| formula | symmetry | case | functional | result |
|---|---|---|---|---|
| C15 NbCo2 | Fd-3m | +3% equibiaxial strain in (001), other strain components zero | MACE-MPA-0 (machine-learned potential) | lowest q = 0 optical phonon frequency ν_opt (minus sign if imaginary) 69.53 1/cm |
| h-BN | P63/mmc | Al on B's site next to N on B's site | DFT-HSE06 | trap level Et − Ev (2+/+) 0.64 eV; trap depth Ec − Et (2+/+) 4.91 eV; trap level Et − Ev (+/0) 2.26 eV; trap depth Ec − Et (+/0) 3.29 eV |
| C16H10CdN4O4S2 | P-1 | - | r²SCAN+rVV10 | mean Bader atomic volume of cadmium 15.2 Å³; mean Bader atomic volume of carbon 9.2 Å³; mean Bader atomic volume of oxygen 15.3 Å³; mean Bader atomic volume of nitrogen 15.3 Å³; mean Bader atomic volume of hydrogen 4.9 Å³; mean Bader atomic volume of sulfur 26.2 Å³ |
| SrYAg2 | Amm2 | - | DFT-r2SCAN | number of 4d electrons per yttrium atom in filled states 2.1; EF-referenced center of mass of the occupied Y 4d partial DOS -1.52 eV; number of 4d electrons per silver atom in filled states 9.8; EF-referenced center of mass of the occupied Ag 4d partial DOS -5.19 eV |